## GaAl₂In₂N₄As (space group Imm2, #44)
PBEsol results
cell volume V (20 atoms): 284.3 Å³

## CuPt₂Ni (space group Pmmm, #47)
LDA results
cell volume V: 51.17 Å³
number of formula units Z: 1

## SnPb₃S₄ (space group P4/mmm, #123)
PBEsol results
cell volume V (8 atoms): 201.7 Å³
volume per atom: 25.22 Å³

## CuCd₄O₄H₃Cl₄ (space group P3m1, #156)
r2SCAN+rVV10 results
cell volume V (Z = 1): 245.4 Å³

## Pt₅TiP (space group P4/mmm, #123)
r2SCAN results
cell volume V: 106.4 Å³
number of atoms in the cell: 7
volume per atom: 15.20 Å³

## YSc2Cu4Ge4 (space group Immm)
r2SCAN results
cell volume V (Z = 2): 358.4 Å³

## SnLa₃ (space group Pm3̄m, #221)
PBE results
cell volume V (4 atoms): 128.8 Å³

## Al₂In₃NSb₄ (space group R3m, #160)
r2SCAN results
cell volume V (hexagonal axes, Z = 3): 858.3 Å³
volume per atom: 28.61 Å³

## Ga₄InN₅ (space group R3m, #160)
GFN1-xTB (tight binding) results
cell volume V (hexagonal axes): 409.9 Å³
number of atoms in the cell: 30
volume per atom: 13.66 Å³

## MgFrSb (space group P4/nmm, #129)
r2SCAN+rVV10 results
cell volume V: 220.7 Å³
number of formula units Z: 2

## SnGe₃S₈ (space group C2/m, #12)
r2SCAN+D3(BJ)-ATM+SOC results
cell volume V: 498.5 Å³
number of formula units Z: 2

## rutile NbO2 (space group P42/mnm)
PBEsol results
cell volume V: 69.82 Å³
number of atoms in the cell: 6
volume per atom: 11.64 Å³

## ScZn₂LiSe₄ (space group I4̄2m, #121)
PBEsol0 results
cell volume V: 380.2 Å³
number of atoms in the cell: 16

## InSc₃Sr₂O₈ (space group Cm, #8)
PBEsol results
cell volume V: 352.9 Å³
number of formula units Z: 2

## In₄PAsSb₂ (space group Cm, #8)
LDA results
cell volume V: 478.4 Å³
number of atoms in the cell: 16

## AgCuSiSe₃ (space group P1, #1)
r2SCAN results
cell volume V (6 atoms): 135.7 Å³

## W₄Ag₂YLaO₁₆ (space group C2, #5)
SevenNet-0 (machine-learned potential) results
cell volume V (Z = 2): 670.2 Å³
volume per atom: 13.96 Å³

## Ta3B2 (space group P4/mbm)
SG4 results
cell volume V: 124.3 Å³
number of atoms in the cell: 10

## Ga₃In₅ (space group Pmmm, #47)
PET-MAD-S 1.6 (machine-learned potential) results
cell volume V (8 atoms): 185.9 Å³

## MoTi (space group Cmme, #67)
EAM (force field) results
cell volume V (Z = 4): 132.2 Å³

## NaSbF₆ (space group Fm3̄m, #225)
PET-OMat-S (machine-learned potential) results
cell volume V (32 atoms): 607.3 Å³

## 2H-ZnS
LDA results
cell volume V (Z = 2): 74.85 Å³

## ZrF2 (space group R3m)
vdW-DF3-opt2 results
cell volume V (hexagonal axes): 123.8 Å³
number of formula units Z: 3
volume per atom: 13.75 Å³

## Hf₃Ge₂ (space group P4/mbm, #127)
r2SCAN results
cell volume V (10 atoms): 187.4 Å³
volume per atom: 18.74 Å³

## GeV₃O₉ (space group C2/c, #15)
r2SCANh results
cell volume V (52 atoms): 752.4 Å³

## InIrCa₂N (space group P4/mmm, #123)
HISS results
cell volume V (5 atoms): 100.0 Å³

## Zn₂HgCdS₄ (space group R3m, #160)
PET-MAD-S 1.6+D3(BJ) (machine-learned potential) results
cell volume V (hexagonal axes): 531.8 Å³
number of formula units Z: 3

## Ge₄C (space group C2/m, #12)
LDA results
cell volume V: 343.5 Å³
number of atoms in the cell: 20
volume per atom: 17.18 Å³

## Hg₃S₂F₂ (space group I2₁3, #199)
r2SCAN+rVV10 results
cell volume V: 529.5 Å³
number of formula units Z: 4

## Zr₂YLi₇N₆ (space group P3̄1m, #162)
r2SCAN results
cell volume V: 160.0 Å³
number of atoms in the cell: 16
volume per atom: 10.00 Å³

## Ni₂LaCa (space group Amm2, #38)
r2SCAN results
cell volume V (Z = 2): 178.6 Å³

## Pb₃GeSn₂ (space group P3m1, #156)
PBE results
cell volume V (6 atoms): 226.3 Å³